trigonal Cs2S3TeY2 in P3m1 by LDA (VWN) => directional harmonic mean hole mass ⟨1/mh*⟩⁻¹ 0.448 m_e
tetragonal GeO4Zr in I41/a, -0.5% (001) biaxial strain by DFT (r2SCAN) (remark: doubtful) => directional harmonic mean hole mass ⟨1/mh*⟩⁻¹ 1.502 m_e
tetragonal Ca2GaO6Sb in I4/m by DFT-PBEsol (remark: doubtful) => directional harmonic mean hole mass ⟨1/mh*⟩⁻¹ 1.820 m_e
BaSr2CaO4 in P4/mmm by hybrid DFT (HSE06) (remark: doubtful: two programs disagree under PBEsol) => directional harmonic mean hole mass ⟨1/mh*⟩⁻¹ 0.809 m_e, Sr3CaO4–Ba3CaO4 mixing energy (Pm-3m endmembers as reference) 32.26 meV per atom
alpha-cristobalite SiO2 in P41212 by TPSS => directional harmonic mean hole mass ⟨1/mh*⟩⁻¹ 1.715 m_e
trigonal AsB6NP4 in P3m1 by DFT (r2SCAN) => directional harmonic mean hole mass ⟨1/mh*⟩⁻¹ 0.334 m_e
monoclinic ordered GeS0.75Te0.25 in C2/m by DFT (r2SCAN) (remark: doubtful: the gap is so narrow that the bands may be inverted) => directional harmonic mean hole mass ⟨1/mh*⟩⁻¹ 0.042 m_e
tetragonal InNaO4Pb in I-4 by DFT (r2SCAN) => directional harmonic mean hole mass ⟨1/mh*⟩⁻¹ 1.290 m_e
hexagonal CCuN in P6mm, +2.4% biaxial (11-20) strain at constant perpendicular cell length by DFT-PBEsol => directional harmonic mean hole mass ⟨1/mh*⟩⁻¹ 2.208 m_e, E_strained − E_unstrained 15.80 meV per atom, average in-plane stress (tensile positive) 7.410 GPa
tetragonal perovskite O3SnSr, at p = 3 GPa by DFT (r2SCAN) (remark: doubtful) => directional harmonic mean hole mass ⟨1/mh*⟩⁻¹ 1.813 m_e
tetragonal BaN2Zr in P4/nmm, +1.5% [001] uniaxial strain by DFT (r2SCAN) => directional harmonic mean hole mass ⟨1/mh*⟩⁻¹ 0.542 m_e, E_strained − E_unstrained 1.093 meV per atom, uniaxial stress σ (positive in tension) 1.385 GPa
monoclinic C5H8Se3 in C2/c by r2SCAN+D3(BJ) (remark: doubtful) => directional harmonic mean hole mass ⟨1/mh*⟩⁻¹ 1.931 m_e
cyclododecasulfur (S), +3% biaxial (001) strain at constant perpendicular cell length by rev-vdW-DF2 (remark: doubtful) => directional harmonic mean hole mass ⟨1/mh*⟩⁻¹ 2.004 m_e
orthorhombic NO2TiY in I212121 by HLE17 => directional harmonic mean hole mass ⟨1/mh*⟩⁻¹ 0.994 m_e
triclinic C4H6N4O3Se2 in P-1, -2.4% (100) biaxial strain by r2SCAN+D3(BJ)-ATM (remark: doubtful) => directional harmonic mean hole mass ⟨1/mh*⟩⁻¹ 5.511 m_e
monoclinic Se2Te in C2 by HSE06+D3 (remark: doubtful) => directional harmonic mean hole mass ⟨1/mh*⟩⁻¹ 0.331 m_e